Simulation summary

r2SCAN+rVV10 predicts that K3NaPt2As4 (space group P-1) has a density of 6.20 g/cm³, an energy above competing phases of 37 meV/atom and a cohesive energy of 3.41 eV/atom.